Formula  Symmetry  Case  Functional  Result
monoclinic GeTa$_2$O$_6$  Cc  -  r²SCAN  energy above hull 18 meV/atom; cohesive energy 6.78 eV/atom; density 7.74 g/cm³; formation energy with spin-orbit coupling -2.685 eV/atom
orthorhombic NiZrS$_2$  Pnma  -  r²SCAN  elastic constant (C44) 43.9 GPa; elastic constant (C55) 71.6 GPa; elastic constant (C66) 52.5 GPa
NbP(001) [I4$_1$md] with an Y$_5$Si$_3$(10$\bar{1}$0) [P6$_3$/mcm] overlayer  -  -  r²SCAN+rVV10  shortest distance across 2.59 Å
orthorhombic ordered Mg$_{0.5}$Cd$_{0.5}$Te  Pmc2$_1$  -  GGA-PBEsol  mean electronic relative permittivity 6.888; long-wavelength refractive index (mean over directions) 2.624
tetragonal Hf$_2$IrAu$_3$  P4mm  -  r²SCAN  energy of formation -0.68 eV per atom
cubic NaPtCd$_2$  Fm$\bar{3}$m  -  r²SCAN  states at the Fermi level per eV per atom of its element (Pt 5d) 0.22; states at the Fermi level per eV per atom of its element (Cd 4d) 0.005
monoclinic PtGeS$_2$Se  C2/m  -  rVV10  mean electron mass 0.41 electron masses
CdCN2  R-3m  O on N's site, in equilibrium with the phases into which the crystal would decompose  r²SCAN with HSE06 band edges  formation energy with Fermi level at valence band top (charge +1) -0.78 eV; formation energy with Fermi level at valence band top (charge -1) 4.18 eV